Calculated properties

Q: What does DFT (r2SCAN) give for intermetallic YMg3Co [P21/m]?
A: The E_hull is 111 meV per atom, the cohesive energy per atom is 2.78 eV atom⁻¹, the DOS at the Fermi level is 0.56 per eV per atom, the bare linear specific-heat coefficient γb is 6.60 mJ/(mol K²) and the crystal density is 3.42 g/cm³.

Task: estimate the DFT (r2SCAN) result for Ti2PtAl [F-43m].
Answer: E_hull 2 meV per atom, cohesive energy per atom 5.46 eV atom⁻¹, DOS at the Fermi level 0.13 per eV per atom, bare linear specific-heat coefficient γb 1.28 mJ/(mol K²), crystal density 8.48 g/cm³ and spin-orbit-corrected formation energy per atom -0.801 eV atom⁻¹

Q: What does DFT (r2SCAN) give for HfMnNi6 [P63/mmc]?
A: The E_hull is 58 meV per atom, the cohesive energy per atom is 4.98 eV atom⁻¹, the DOS at the Fermi level is 0.67 per eV per atom, the bare linear specific-heat coefficient γb is 12.64 mJ/(mol K²), the crystal density is 10.19 g/cm³ and the spin-orbit-corrected formation energy per atom is -0.296 eV atom⁻¹.

Q: What does DFT (r2SCAN) give for La3PtN [Pnma]?
A: The E_hull is 0.0 meV per atom, the cohesive energy per atom is 5.63 eV atom⁻¹, the DOS at the Fermi level is 0.84 per eV per atom, the bare linear specific-heat coefficient γb is 9.90 mJ/(mol K²), the crystal density is 8.40 g/cm³ and the spin-orbit-corrected formation energy per atom is -1.170 eV atom⁻¹.

Q: What does DFT (r2SCAN) give for Y3PdAl3Sn2 [P-62m]?
A: The E_hull is 31 meV per atom, the cohesive energy per atom is 4.53 eV atom⁻¹, the DOS at the Fermi level is 0.43 per eV per atom, the bare linear specific-heat coefficient γb is 9.18 mJ/(mol K²), the crystal density is 5.80 g/cm³ and the spin-orbit-corrected formation energy per atom is -0.776 eV atom⁻¹.

Q: What does DFT (r2SCAN) give for intermetallic Sr2MgAu4Sn3 [P-4m2]?
A: The E_hull is 21 meV per atom, the cohesive energy per atom is 3.52 eV atom⁻¹, the DOS at the Fermi level is 0.42 per eV per atom, the bare linear specific-heat coefficient γb is 9.8 mJ/(mol K²), the crystal density is 9.06 g/cm³ and the spin-orbit-corrected formation energy per atom is -0.649 eV atom⁻¹.

Q: What does DFT (r2SCAN) give for intermetallic LaMg2Ni2 [C2/m]?
A: The E_hull is 13 meV per atom, the cohesive energy per atom is 3.53 eV atom⁻¹, the DOS at the Fermi level is 0.59 per eV per atom, the bare linear specific-heat coefficient γb is 6.90 mJ/(mol K²) and the crystal density is 4.97 g/cm³.

Task: estimate the DFT (r2SCAN) result for intermetallic Ba2Mg12In7 [P-3].
Answer: E_hull 35 meV per atom, cohesive energy per atom 2.21 eV atom⁻¹, DOS at the Fermi level 0.46 per eV per atom, bare linear specific-heat coefficient γb 22.7 mJ/(mol K²) and crystal density 4.06 g/cm³